First-principles data

Within r²SCAN, LaPd₃S₄ (Pm3̄n) (spin-orbit: if heavy) is found to have an electrical resistivity of a square nanowire 8 nm wide at room temperature (r2SCAN, with any SOC correction) of 103.1 μΩ-cm.